compound  symmetry  system  method  remark  result
MoMn4Ir  F-43m  -  r2SCAN meta-GGA  -  calculated band gap 0.00 eV
SeO<sub>2</sub>  #19  holes  r²SCAN with spin–orbit coupling  The holes are so heavy that they may hop rather than move in bands, which the calculation assumes  Seebeck coefficient at 300 K (doping 1e+18 per cm³) 836 μV/K; Seebeck coefficient at 300 K (doping 1e+19 per cm³) 637 μV/K; Seebeck coefficient at 300 K (doping 1e+20 per cm³) 439 μV/K; Seebeck coefficient at 300 K (doping 1e+21 per cm³) 242 μV/K
tetragonal NbRu(111)/orthorhombic PdP<sub>2</sub>O<sub>6</sub>(210)  -  -  r²SCAN+rVV10  -  shortest distance across 2.03 Å; interface dipole -3.58 eV
Ag<sub>2</sub>CaC<sub>2</sub>O<sub>6</sub>  #147  -  mBEEF  doubtful: it includes the strain energy of another functional's geometry  energy of formation -1.60 eV/atom
MnCrWV  #216  -  r2SCAN meta-GGA  -  unscreened plasma energy of free electrons 4.87 eV; lowest plasmon 11.23 eV; sunlight absorbed by an opaque piece 41 %; daylight through a 10 nm film 11 %; mean interband ε2 from 800 to 2500 nm 29
HgGdCsS<sub>3</sub>  #63  -  r²SCAN+rVV10  -  calculated band gap 2.40 eV
ordered Hg<sub>0.5</sub>Cd<sub>0.5</sub>Te  #156  holes  HSE06 with spin–orbit coupling  -  Seebeck coefficient at 300 K (doping 1e+18 per cm³) 403 μV/K; Seebeck coefficient at 300 K (doping 1e+19 per cm³) 227 μV/K; Seebeck coefficient at 300 K (doping 1e+20 per cm³) 96 μV/K; Seebeck coefficient at 300 K (doping 1e+21 per cm³) 24 μV/K
Mo<sub>6</sub>NbTaTi  #42  Zr on the Nb site (Zr<sub>Nb</sub>), sublattice concentration 1/4  DFT (PBEsol)  -  density of states within about 0.4 eV of the Fermi level 0.737 states/eV per atom
amorphous B0.5Ti0.5O1.5N0.17 on 4H-SiC  -  -  r²SCAN with hybrid band edges  a learned potential made the glass; this method failed a lab check: barrier for electrons  electron barrier 0.152 eV
Mg3Cr2Al18  Fd-3m  (110) surface, ending in Mg2CrAl4 over 5 Al  r2SCAN meta-GGA  -  work function 4.14 eV
MoZnRbF<sub>6</sub>  #74  -  r²SCAN+U shifted to the HSE06 gap  -  refractive index at 589 nm (along a) 1.53; refractive index at 589 nm (along b) 1.51; refractive index at 589 nm (along c) 1.51
Ba2YbIrO6  Fm-3m  at 600 K  r2SCAN meta-GGA  -  cubic forces at classical thermal displacements percent of harmonic 21; four phonon percent of heat carrying phonons scattering 26; tunnelling percent of conductivity 11